First-principles data

| Compound | Symmetry | Case | Method | Softest optical mode frequency at q = 0 (negative if unstable) [cm^-1] |
|---|---|---|---|---|
| B4PAs2Sb | R3m, rhombohedral | +1% (11-20) biaxial strain | HSE06 hybrid DFT | 95.53 |
| Sr2HfO4 | Pbam, orthorhombic | -3% (001) biaxial strain | HSE06 hybrid DFT | 62.15 |